Simulation summary

r²SCAN run on Pa₂GeSbH₂ (P3̄m1, trigonal) finished: E_hull = 0.0 meV/atom, cohesive energy (E_coh) = 4.58 eV/atom, D_calc = 10.05 g cm⁻³, energy of formation including the spin-orbit interaction = -0.635 eV/atom
r2SCAN+rVV10 run on AlTa₄Te₆Se₂ (Imm2, orthorhombic) finished: E_hull = 0.0 meV/atom, cohesive energy (E_coh) = 5.01 eV/atom, D_calc = 8.29 g cm⁻³, energy of formation including the spin-orbit interaction = -0.575 eV/atom
r2SCAN+U run on Y₂FeAlO₆ (P2₁/c, monoclinic) finished: E_hull = 16 meV/atom, D_calc = 5.50 g cm⁻³
r2SCAN+rVV10 run on C₁₅H₁₉NO₂S (P1̄, triclinic) finished: E_hull = 229 meV/atom, cohesive energy (E_coh) = 4.66 eV/atom, D_calc = 1.35 g cm⁻³
r2SCAN+rVV10 run on Fr₂NpS₄ (I4/mmm, tetragonal) finished: E_hull = 67 meV/atom, D_calc = 5.74 g cm⁻³, energy of formation including the spin-orbit interaction = -1.404 eV/atom
r²SCAN run on LaCuMnSe3 (P21/m) finished: E_hull = 24 meV/atom, cohesive energy (E_coh) = 4.42 eV/atom, D_calc = 6.01 g cm⁻³
r2SCAN+U run on RbWF₆ (P1̄, triclinic) finished: E_hull = 0.0 meV/atom, D_calc = 4.94 g cm⁻³
r²SCAN run on Bi₂Cu₂O₂TeS (P4mm, tetragonal) finished: E_hull = 20 meV/atom, cohesive energy (E_coh) = 3.59 eV/atom, D_calc = 8.57 g cm⁻³, energy of formation including the spin-orbit interaction = -0.572 eV/atom
r²SCAN run on Y₉AlSi₃S₂₁ (R3, rhombohedral) finished: E_hull = 0.0 meV/atom, cohesive energy (E_coh) = 5.33 eV/atom, D_calc = 3.68 g cm⁻³
r²SCAN run on double perovskite Sr₂DySbO₆ (remark: 4f levels left out) finished: E_hull = 0.0 meV/atom, D_calc = 6.56 g cm⁻³, energy of formation including the spin-orbit interaction = -2.947 eV/atom; vs expt.: Sr2DySbO6 (tetragonal): density 6.64 g/cm³
r²SCAN run on La₄NiO₈ (Cmmm, orthorhombic) finished: E_hull = 53 meV/atom, cohesive energy (E_coh) = 6.36 eV/atom, D_calc = 6.88 g cm⁻³
r²SCAN run on tetragonal EuVO₄ (I4₁/amd, tetragonal) finished: E_hull = 0.0 meV/atom, cohesive energy (E_coh) = 6.02 eV/atom, D_calc = 5.31 g cm⁻³